F-43m BeTe(110) on P-4m2 AlInAs2(112) [zincblende (110)] by r2SCAN+rVV10 with HSE06 band edges (remark: not checked against measurements) → VBO (BeTe − AlInAs2) -0.25 eV, CBO (BeTe − AlInAs2) 0.74 eV
Fm-3m PbS(100) on P63/mmc MoSe2(0001) by r2SCAN+rVV10 with HSE06 band edges → VBO (PbS − MoSe2) 0.898 eV
CaZn2P2 (0001) (P-3m1) covered by BeTe (111)B (F-43m) by r2SCAN+rVV10 with HSE06 band edges → VBO (BeTe − CaZn2P2) -1.11 eV, CBO (BeTe − CaZn2P2) -0.226 eV
SnO2 (110) (P4_2/mnm) covered by ZnSnSb2 (101) (I-42d), fit 2 by r2SCAN+rVV10 with HSE06 band edges → VBO (ZnSnSb2 − SnO2) 3.37 eV, CBO (ZnSnSb2 − SnO2) 0.875 eV
IrF3 (10-14) (R-3c) covered by Si2CN4 (100) (Aea2) by r2SCAN+rVV10 with HSE06 band edges → VBO (Si2CN4 − IrF3) -1.56 eV, CBO (Si2CN4 − IrF3) 0.976 eV
WSe2 (0001) (P6_3/mmc) covered by KYS2 (10-14) (R-3m) by r2SCAN+rVV10 with HSE06 band edges → VBO (KYS2 − WSe2) -0.419 eV, CBO (KYS2 − WSe2) 1.42 eV
MoS2 (0001) (P6_3/mmc) covered by SrMg2As2 (0001) (P-3m1), fit 2 by r2SCAN+rVV10 with HSE06 band edges → VBO (SrMg2As2 − MoS2) 1.12 eV, CBO (SrMg2As2 − MoS2) 1.53 eV
Cmc21 SrBi2Ta2O9(100) on Pnma BaI2(100) by r2SCAN+rVV10 with HSE06 band edges → VBO (SrBi2Ta2O9 − BaI2) -1.84 eV, CBO (SrBi2Ta2O9 − BaI2) -2.00 eV
I4/mcm SrS2(112) on P-4m2 Ga2AsP(001) [zincblende (100)] by r2SCAN+rVV10 with HSE06 band edges → VBO (SrS2 − Ga2AsP) -0.372 eV, CBO (SrS2 − Ga2AsP) 0.244 eV
CuAlO2 (01-12) (R-3m) covered by PbSe (110) (Fm-3m) by r2SCAN+rVV10 with HSE06 band edges → VBO (PbSe − CuAlO2) 1.21 eV
InP (111)A (F-43m) covered by LaSeF (0001) (P6_3/mmc), fit 3 by r2SCAN+rVV10 with HSE06 band edges → VBO (LaSeF − InP) -0.219 eV, CBO (LaSeF − InP) 0.847 eV
SiGe (110) (F-43m) covered by AlInP2 (100) (P-4m2) [zincblende (110)] by DFT-HSE06 (remark: not checked against measurements) → VBO (AlInP2 − SiGe) -0.99 eV, CBO (AlInP2 − SiGe) 0.17 eV